Computed values

- triclinic C$_{17}$H$_{9}$F$_{4}$N (P$\bar{1}$): r²SCAN+rVV10 shifted to the HSE06 gap onset of direct absorption at 1 per μm 3.82 eV, calculated onset above band gap 0.16 eV, onset of direct absorption at 10 per μm 3.86 eV, direct absorption at 589 nm 0.00 per μm, efficiency of an ideal solar cell 0.5 μm thick by direct absorption 0.3 %
- Dion–Jacobson Nb2BiCsO7: r²SCAN shifted to the HSE06 gap onset of direct absorption at 1 per μm 4.36 eV, calculated onset above band gap 0.41 eV, onset of direct absorption at 10 per μm 4.76 eV, direct absorption at 589 nm 0.00 per μm, efficiency of an ideal solar cell 0.5 μm thick by direct absorption 0.0 %
- Cs2TlCaCl5 (P4/mmm): r²SCAN+rVV10 shifted to the HSE06 gap onset of direct absorption at 1 per μm 4.59 eV, calculated onset above band gap 0.01 eV, onset of direct absorption at 10 per μm 5.09 eV, direct absorption at 589 nm 0.00 per μm, efficiency of an ideal solar cell 0.5 μm thick by direct absorption 0.0 %
- CrRuF6 (R-3): r²SCAN+U shifted to the HSE06 gap onset of direct absorption at 1 per μm 2.77 eV, calculated onset above band gap 0.06 eV, onset of direct absorption at 10 per μm 3.93 eV, direct absorption at 589 nm 0.00 per μm, efficiency of an ideal solar cell 0.5 μm thick by direct absorption 4.5 %
- PbMgIn2Br6 (R3): r²SCAN+rVV10 shifted to the HSE06 gap onset of direct absorption at 1 per μm 3.59 eV, calculated onset above band gap 0.12 eV, onset of direct absorption at 10 per μm 3.94 eV, direct absorption at 589 nm 0.00 per μm, efficiency of an ideal solar cell 0.5 μm thick by direct absorption 0.9 %
- monoclinic ZnCrO(PO$_{4}$) (C2/c): r²SCAN+U shifted to the HSE06 gap onset of direct absorption at 1 per μm 4.48 eV, calculated onset above band gap 0.25 eV, onset of direct absorption at 10 per μm 5.83 eV, direct absorption at 589 nm 0.00 per μm, efficiency of an ideal solar cell 0.5 μm thick by direct absorption 0.0 %
- InGaTeO6 (P-31c): r²SCAN shifted to the HSE06 gap onset of direct absorption at 1 per μm 3.69 eV, calculated onset above band gap 0.29 eV, onset of direct absorption at 10 per μm 5.46 eV, direct absorption at 589 nm 0.00 per μm, efficiency of an ideal solar cell 0.5 μm thick by direct absorption 0.5 %
- hexagonal Rb$_{3}$Rh$_{2}$H$_{9}$ (P6$_{3}$/mmc): r²SCAN shifted to the HSE06 gap onset of direct absorption at 1 per μm 3.67 eV, calculated onset above band gap 0.12 eV, onset of direct absorption at 10 per μm 5.12 eV, direct absorption at 589 nm 0.00 per μm, efficiency of an ideal solar cell 0.5 μm thick by direct absorption 0.6 %
- Ca3TeO6 (R3): r²SCAN shifted to the HSE06 gap onset of direct absorption at 1 per μm 5.69 eV, calculated onset above band gap 0.43 eV, onset of direct absorption at 10 per μm 6.02 eV, direct absorption at 589 nm 0.00 per μm, efficiency of an ideal solar cell 0.5 μm thick by direct absorption 0.0 %
- triclinic C$_{10}$H$_{24}$CdCl$_{2}$N$_{4}$S$_{2}$ (P$\bar{1}$): r²SCAN+rVV10 shifted to the HSE06 gap onset of direct absorption at 1 per μm 5.34 eV, calculated onset above band gap 0.33 eV, onset of direct absorption at 10 per μm 5.39 eV, direct absorption at 589 nm 0.00 per μm, efficiency of an ideal solar cell 0.5 μm thick by direct absorption 0.0 %
- monoclinic Fe$_{2}$O(CO$_{3}$)$_{2}$ (C2/c): r²SCAN+U+rVV10 shifted to the HSE06 gap onset of direct absorption at 1 per μm 4.12 eV, calculated onset above band gap 0.08 eV, onset of direct absorption at 10 per μm 4.32 eV, direct absorption at 589 nm 0.00 per μm, efficiency of an ideal solar cell 0.5 μm thick by direct absorption 0.0 %
- hexagonal NH$_{4}$Cl (P6$_{3}$mc): r²SCAN+rVV10 shifted to the HSE06 gap onset of direct absorption at 1 per μm 6.59 eV, calculated onset above band gap 0.15 eV, onset of direct absorption at 10 per μm 7.01 eV, direct absorption at 589 nm 0.00 per μm, efficiency of an ideal solar cell 0.5 μm thick by direct absorption 0.0 %
- Mg3TeO6 (P21/c): r²SCAN shifted to the HSE06 gap onset of direct absorption at 1 per μm 5.30 eV, calculated onset above band gap 0.17 eV, onset of direct absorption at 10 per μm 5.86 eV, direct absorption at 589 nm 0.00 per μm, efficiency of an ideal solar cell 0.5 μm thick by direct absorption 0.0 %
- monoclinic Ba$_{2}$(H$_{2}$PO$_{3}$)$_{2}$(C$_{2}$O$_{4}$) (C2/c): r²SCAN+rVV10 shifted to the HSE06 gap onset of direct absorption at 1 per μm 5.68 eV, calculated onset above band gap 0.26 eV, onset of direct absorption at 10 per μm 6.70 eV, direct absorption at 589 nm 0.00 per μm, efficiency of an ideal solar cell 0.5 μm thick by direct absorption 0.0 %
- CaSnWO6 (P-31c): r²SCAN shifted to the HSE06 gap onset of direct absorption at 1 per μm 4.36 eV, calculated onset above band gap 0.23 eV, onset of direct absorption at 10 per μm 4.68 eV, direct absorption at 589 nm 0.00 per μm, efficiency of an ideal solar cell 0.5 μm thick by direct absorption 0.0 %
- C20H20Br4I2N4 (P-1): r²SCAN+rVV10 shifted to the HSE06 gap onset of direct absorption at 1 per μm 3.24 eV, calculated onset above band gap 0.09 eV, onset of direct absorption at 10 per μm 4.66 eV, direct absorption at 589 nm 0.00 per μm, efficiency of an ideal solar cell 0.5 μm thick by direct absorption 1.3 %
- rhombohedral Li$_{3}$CmTe$_{3}$ (R$\bar{3}$): r²SCAN+rVV10 shifted to the HSE06 gap onset of direct absorption at 1 per μm 3.18 eV, calculated onset above band gap 0.58 eV, onset of direct absorption at 10 per μm 3.39 eV, direct absorption at 589 nm 0.00 per μm, efficiency of an ideal solar cell 0.5 μm thick by direct absorption 2.5 %
- SiSeBr (P2/m): r²SCAN+rVV10 shifted to the HSE06 gap onset of direct absorption at 1 per μm 3.23 eV, calculated onset above band gap 0.45 eV, onset of direct absorption at 10 per μm 4.05 eV, direct absorption at 589 nm 0.00 per μm, efficiency of an ideal solar cell 0.5 μm thick by direct absorption 3.2 %
- triclinic (H$_{3}$O)$_{2}$MgZr$_{2}$(SO$_{4}$)$_{6}$·2H$_{2}$O (P1): r²SCAN+rVV10 shifted to the HSE06 gap onset of direct absorption at 1 per μm 5.32 eV, calculated onset above band gap 1.05 eV, onset of direct absorption at 10 per μm 6.00 eV, direct absorption at 589 nm 0.00 per μm, efficiency of an ideal solar cell 0.5 μm thick by direct absorption 0.0 %
- monoclinic CaSb$_{2}$O$_{4}$ (C2/m): r²SCAN+rVV10 shifted to the HSE06 gap onset of direct absorption at 1 per μm 4.02 eV, calculated onset above band gap 0.35 eV, onset of direct absorption at 10 per μm 4.27 eV, direct absorption at 589 nm 0.00 per μm, efficiency of an ideal solar cell 0.5 μm thick by direct absorption 0.0 %
- monoclinic Rb$_{2}$Ba$_{2}$UO$_{6}$ (C2/m): r²SCAN shifted to the HSE06 gap with spin–orbit coupling onset of direct absorption at 1 per μm 4.35 eV, calculated onset above band gap 0.53 eV, onset of direct absorption at 10 per μm 5.31 eV, direct absorption at 589 nm 0.00 per μm, efficiency of an ideal solar cell 0.5 μm thick by direct absorption 0.0 %
- monoclinic C$_{3}$H$_{5}$N$_{3}$S (P2$_{1}$/c): r²SCAN+rVV10 shifted to the HSE06 gap onset of direct absorption at 1 per μm 4.46 eV, calculated onset above band gap 0.02 eV, onset of direct absorption at 10 per μm 4.51 eV, direct absorption at 589 nm 0.00 per μm, efficiency of an ideal solar cell 0.5 μm thick by direct absorption 0.0 %
- orthorhombic Na$_{3}$H$_{2}$I (Immm): r²SCAN shifted to the HSE06 gap onset of direct absorption at 1 per μm 5.05 eV, calculated onset above band gap 0.43 eV, onset of direct absorption at 10 per μm 5.41 eV, direct absorption at 589 nm 0.00 per μm, efficiency of an ideal solar cell 0.5 μm thick by direct absorption 0.0 %
- rhombohedral SrLa$_{2}$SnO$_{6}$ (R$\bar{3}$): r²SCAN shifted to the HSE06 gap onset of direct absorption at 1 per μm 5.86 eV, calculated onset above band gap 0.51 eV, onset of direct absorption at 10 per μm 6.04 eV, direct absorption at 589 nm 0.00 per μm, efficiency of an ideal solar cell 0.5 μm thick by direct absorption 0.0 %